At the optB86b-vdW level, As1 F9 Pb1 (C2/c) shows a theoretical density of 4.87 g/cm3 and a signed distance to the hull of all other phases (positive above) of 24 meV/atom.
At the rev-vdW-DF2 level, S2 Ta1 Tl1 (P6_3/mmc) shows a theoretical density of 9.01 g/cm3, a signed distance to the hull of all other phases (positive above) of 0 meV/atom and a density of states at the Fermi level of 0.43 per eV per atom.
According to LDA, bismuth phosphide (Cmc2_1) has a theoretical density of 8.13 g/cm3 and a density of states at the Fermi level of 0.10 per eV per atom.
At the r2SCAN+U level, Fe7 O10 (C2/m) shows a theoretical density of 4.85 g/cm3 and a signed distance to the hull of all other phases (positive above) of 59 meV/atom.
At the r2SCAN level, MnGa3 (Pm-3m) shows a theoretical density of 6.97 g/cm3, an energy of cohesion of 2.97 eV per atom and a density of states at the Fermi level of 0.427 per eV per atom.
According to PBE, Mn2 Si1 W1 (Fm-3m) has a theoretical density of 11.00 g/cm3, a signed distance to the hull of all other phases (positive above) of 14 meV/atom, an energy of cohesion of 5.46 eV per atom and a density of states at the Fermi level of 0.33 per eV per atom.
According to r2SCAN+U+rVV10, manganese(II) oxide (P6_3/mmc) has a theoretical density of 5.41 g/cm3 and a signed distance to the hull of all other phases (positive above) of 38 meV/atom. Experiment gives MnO (manganosite, Fm-3m) a density of 5.36 g/cm³.
At the r2SCAN level, Ba3Tm2O6 (R-3m) shows a theoretical density of 6.62 g/cm3 and a signed distance to the hull of all other phases (positive above) of 327 meV/atom.
At the r2SCAN level, Be5 Fe1 (F-43m) shows a theoretical density of 3.33 g/cm3 and a density of states at the Fermi level of 0.555 per eV per atom. When Be5 Fe1 (phase not stated) is measured, the density is 3.289 g/cm³ (X-ray density).
At the PBE level, Be4 Ni3 Rh1 (Im-3m) shows a theoretical density of 6.95 g/cm3, a signed distance to the hull of all other phases (positive above) of -10 meV/atom, an energy of cohesion of 4.90 eV per atom and a density of states at the Fermi level of 0.18 per eV per atom.
According to r2SCAN, Cs1 Sb3 Zn4 (P4/mmm) has a theoretical density of 5.63 g/cm3, a signed distance to the hull of all other phases (positive above) of -2 meV/atom, an energy of cohesion of 2.02 eV per atom and a density of states at the Fermi level of 0.13 per eV per atom.
At the r2SCAN level, Co8 Fe5 Si3 (Pm-3m) shows a theoretical density of 7.81 g/cm3, a signed distance to the hull of all other phases (positive above) of 12 meV/atom, an energy of cohesion of 5.05 eV per atom and a density of states at the Fermi level of 0.24 per eV per atom.
According to r2SCAN, Cu1 F4 K1 (Cmcm) has a theoretical density of 3.44 g/cm3, a signed distance to the hull of all other phases (positive above) of -17 meV/atom and an energy of cohesion of 3.58 eV per atom.
According to r2SCAN, Os1 Si1 Zr1 (Pnma) has a theoretical density of 10.58 g/cm3, a signed distance to the hull of all other phases (positive above) of 5 meV/atom, an energy of cohesion of 7.07 eV per atom and a density of states at the Fermi level of 0.13 per eV per atom.
At the PBEsol level, Bi2 Ni1 Se1 (R-3m) shows a theoretical density of 9.76 g/cm3 and a density of states at the Fermi level of 0.39 per eV per atom.
According to r2SCAN, As1 Ca2 Ni1 (Cmcm) has a theoretical density of 4.22 g/cm3, a signed distance to the hull of all other phases (positive above) of 233 meV/atom, an energy of cohesion of 3.60 eV per atom and a density of states at the Fermi level of 0.29 per eV per atom.
According to r2SCAN+D4, Bi1 La1 O2 Te1 (P3m1) has a theoretical density of 7.75 g/cm3 and a signed distance to the hull of all other phases (positive above) of 152 meV/atom.
According to r2SCAN+rVV10, As2 K2 Ni1 (Cmcm) has a theoretical density of 3.71 g/cm3, a signed distance to the hull of all other phases (positive above) of -20 meV/atom and an energy of cohesion of 3.10 eV per atom.
At the r2SCAN+U level, Li2MoTcO6 (R3) shows a theoretical density of 5.03 g/cm3 and a signed distance to the hull of all other phases (positive above) of 73 meV/atom.
According to r2SCAN, Nb6HgIn (Pm-3) has a theoretical density of 9.80 g/cm3, a signed distance to the hull of all other phases (positive above) of 69 meV/atom and a density of states at the Fermi level of 1.34 per eV per atom.
According to r2SCAN, Cs2 F6 K1 Sc1 (Fm-3m) has a theoretical density of 3.99 g/cm3, a signed distance to the hull of all other phases (positive above) of -42 meV/atom and an energy of cohesion of 4.75 eV per atom.
At the r2SCAN level, Ta5Re2Ni2C3 (I4/mmm) shows a theoretical density of 15.48 g/cm3, an energy of cohesion of 7.77 eV per atom and a density of states at the Fermi level of 0.28 per eV per atom.
According to r2SCAN, ordered Rb0.5Li0.5F (I-42d) has a theoretical density of 3.56 g/cm3, a signed distance to the hull of all other phases (positive above) of 44 meV/atom and an energy of cohesion of 4.00 eV per atom.
According to PBE, lanthanum metaborate (Cccm) has a theoretical density of 4.03 g/cm3, a signed distance to the hull of all other phases (positive above) of 64 meV/atom and an energy of cohesion of 6.87 eV per atom. In experiments on LaB3O6 (C2/c), the density is 4.219 g/cm³ (single crystal, calculated from X-ray cell).